First-principles data

Zn2SiF8 (space group C2/m), at 300 K by r2SCAN => heat-carrier mean free path (median) 16 nm, median group speed of heat-conducting phonon modes 2.5 km/s, median τph (heat carriers) 4.3 ps
CuAuAl2O4 (space group No. 187), for T = 600 K by r2SCAN => heat-carrier mean free path (median) 14 nm, median group speed of heat-conducting phonon modes 4.1 km/s, median τph (heat carriers) 2.7 ps
NiFeSe4 (space group P21/c), at 600 K by r2SCAN => heat-carrier mean free path (median) 14 nm, median group speed of heat-conducting phonon modes 2.6 km/s, median τph (heat carriers) 5.6 ps
Sr4PtO6 (space group No. 167), for T = 300 K by r2SCAN => heat-carrier mean free path (median) 22 nm, median group speed of heat-conducting phonon modes 2.6 km/s, median τph (heat carriers) 7.1 ps